At the r2SCAN+rVV10 level, the hexagonal V2AlC(0001)/hexagonal Ta4AlC3(0001) interface shows a work of separation W_sep of 5.50 J m-2, a shortest nearest-neighbor distance across the interface of 2.59 Å and a work function of V2AlC minus that of Ta4AlC3 of 0.19 eV.
At the r2SCAN+rVV10 level, Fd-3m LiGa(111) on P63/mmc MnAs(10-10) shows a work of separation W_sep of 1.24 J m-2, a shortest nearest-neighbor distance across the interface of 2.52 Å and a work function of LiGa minus that of MnAs of -1.70 eV.
At the r2SCAN+rVV10 level, the monoclinic Ta2Te3(20-1)/tetragonal Nb3B2(100) interface shows a work of separation W_sep of 1.50 J m-2, a shortest nearest-neighbor distance across the interface of 2.44 Å and a work function of Ta2Te3 minus that of Nb3B2 of 0.852 eV.
According to r2SCAN+rVV10, the fcc Pt(100)/cubic ErNiSb(100) interface (remark: this method failed a lab check: work of separation) has a work of separation W_sep of 3.86 J m-2.
According to r2SCAN+rVV10, the hexagonal HfB2(10-11)/tetragonal TaP(103) interface has a work of separation W_sep of 2.82 J m-2, a shortest nearest-neighbor distance across the interface of 1.96 Å and a work function of HfB2 minus that of TaP of -0.59 eV.
According to r2SCAN+rVV10, the cubic SiC2N4(110)/orthorhombic Ca2SnO4(101) interface has a work of separation W_sep of 1.50 J m-2, a shortest nearest-neighbor distance across the interface of 1.60 Å and a potential step due to the interface dipole of 0.66 eV.
At the r2SCAN+rVV10 level, a film of Pb(001) on KCl(001) (remark: this method failed a lab check: a work of adhesion's change between two substrates) shows a work of separation W_sep of 0.21 J m-2, a work of adhesion (capped at twice the metal surface energy) of 0.21 J m-2 and a wetting angle θ of 123 deg.
At the r2SCAN+rVV10 level, the trigonal InSiTe3(0001)/trigonal TiS2(0001) interface shows a work of separation W_sep of 0.299 J m-2, a shortest nearest-neighbor distance across the interface of 3.49 Å and a potential step due to the interface dipole of -0.959 eV.
At the r2SCAN+rVV10 level, the cubic Ca(111)/MAX-phase Ti2AlN(0001) interface shows a work of separation W_sep of 2.29 J m-2, a shortest nearest-neighbor distance across the interface of 3.01 Å and a work function of Ca minus that of Ti2AlN of -1.75 eV.
At the r2SCAN+rVV10 level, Pnma Sr2Ge(001) on Pnma NaMgF3(010) shows a work of separation W_sep of 0.654 J m-2, a shortest nearest-neighbor distance across the interface of 2.49 Å and a potential step due to the interface dipole of 0.360 eV.
At the r2SCAN+rVV10 level, the cubic Laves phase ZrW2(111)/monoclinic MnPS3(001) interface (remark: this method failed a lab check: work of separation) shows a work of separation W_sep of 3.00 J m-2.
At the r2SCAN+rVV10 level, Fm-3m SrS(100) on R3m InGaZnO4(11-20) shows a work of separation W_sep of 0.737 J m-2, a shortest nearest-neighbor distance across the interface of 2.47 Å and a potential step due to the interface dipole of -1.15 eV.
According to r2SCAN+rVV10, Fm-3m Au(111) on I41md NbP(101) has a work of separation W_sep of 2.47 J m-2, a shortest nearest-neighbor distance across the interface of 2.35 Å and a work function of Au minus that of NbP of 0.784 eV.
According to r2SCAN+rVV10, the orthorhombic Y4C5(110)/hexagonal Pd2Ge(10-10) interface has a work of separation W_sep of 2.68 J m-2, a shortest nearest-neighbor distance across the interface of 2.14 Å and a work function of Y4C5 minus that of Pd2Ge of -0.874 eV.
At the r2SCAN+rVV10 level, the cubic YZn(110)/cubic LuMg(100) interface shows a work of separation W_sep of 2.13 J m-2, a shortest nearest-neighbor distance across the interface of 2.79 Å and a work function of YZn minus that of LuMg of 0.536 eV.
At the r2SCAN+rVV10 level, Cmcm KCuO2(110) on R3m MoS2(0001) shows a work of separation W_sep of 0.289 J m-2, a shortest nearest-neighbor distance across the interface of 3.19 Å and a potential step due to the interface dipole of -0.863 eV.
According to r2SCAN+rVV10, the tetragonal Pd4Se(100)/tetragonal SrTiN2(001) interface (remark: this method failed a lab check: work of separation) has a work of separation W_sep of 1.99 J m-2.
According to r2SCAN+rVV10, a film of Sn(100) on Ta2C(0001) has a work of separation W_sep of 3.16 J m-2, a work of adhesion (capped at twice the metal surface energy) of 1.19 J m-2, a wetting angle θ of 0 deg and an interfacial separation of 2.41 Å.
At the r2SCAN+rVV10 level, the monoclinic Ba2Bi2O5(100)/wurtzite-stannite Cu2ZnSiS4(010) interface shows a work of separation W_sep of 0.620 J m-2, a shortest nearest-neighbor distance across the interface of 1.94 Å and a potential step due to the interface dipole of -1.12 eV.
At the r2SCAN+rVV10 level, the MoSi2-type TaNi2(001)/trigonal SnS2(0001) interface (remark: this method failed a lab check: work of separation) shows a work of separation W_sep of 2.96 J m-2.
At the r2SCAN+rVV10 level, the hexagonal MoS2(0001)/cubic Ge(100) interface, fit 2 shows a work of separation W_sep of 0.440 J m-2, a shortest nearest-neighbor distance across the interface of 2.62 Å and a potential step due to the interface dipole of 0.340 eV.
According to r2SCAN+rVV10, P4/mmm BaNb4O6(100) on R-3m NaYS2(10-14) (remark: this method failed a lab check: work of separation) has a work of separation W_sep of 1.29 J m-2.
According to r2SCAN+rVV10, a film of Ga(010) on TiN(001) has a work of separation W_sep of 1.20 J m-2, a work of adhesion (capped at twice the metal surface energy) of 1.20 J m-2, a wetting angle θ of 95 deg and an interfacial separation of 2.66 Å.
At the r2SCAN+rVV10 level, Fm-3m Cu(100) on P4/nmm ZrS(001) shows a work of separation W_sep of 1.48 J m-2, a shortest nearest-neighbor distance across the interface of 2.49 Å and a work function of Cu minus that of ZrS of 1.35 eV.
At the r2SCAN+rVV10 level, the orthorhombic Ta3N5(001)/cubic BaF2(110) interface shows a work of separation W_sep of 1.04 J m-2, a shortest nearest-neighbor distance across the interface of 2.04 Å and a potential step due to the interface dipole of 2.47 eV.
According to r2SCAN+rVV10, the orthorhombic Sr2Ge(001)/orthorhombic SrCO3(100) interface has a work of separation W_sep of 1.08 J m-2, a shortest nearest-neighbor distance across the interface of 2.53 Å and a potential step due to the interface dipole of 0.296 eV.
At the r2SCAN+rVV10 level, the D88 Ti5Si3(0001)/cubic CdF2(111) interface (remark: this method failed a lab check: work of separation) shows a work of separation W_sep of 2.00 J m-2.
According to r2SCAN+rVV10, the cubic BaSe(100)/cubic InSb(100) interface has a work of separation W_sep of 0.568 J m-2, a shortest nearest-neighbor distance across the interface of 2.77 Å and a potential step due to the interface dipole of -1.39 eV.
According to r2SCAN+rVV10, the hexagonal Sr(0001)/cubic FeSi(100) interface (remark: this method failed a lab check: work of separation) has a work of separation W_sep of 2.11 J m-2.
According to r2SCAN+rVV10, the fcc Cu(111)/tetragonal Sr4P2O(101) interface, fit 3 (remark: this method failed a lab check: work of separation) has a work of separation W_sep of 1.58 J m-2.
At the r2SCAN+rVV10 level, the antiperovskite Ti3InN(110)/X1-La2SiO5(010) interface (remark: this method failed a lab check: work of separation) shows a work of separation W_sep of 2.01 J m-2.
At the r2SCAN+rVV10 level, the tetragonal YSi2(001)/rhombohedral PdCoO2(01-15) interface shows a work of separation W_sep of 3.29 J m-2, a shortest nearest-neighbor distance across the interface of 1.70 Å and a work function of YSi2 minus that of PdCoO2 of 0.262 eV.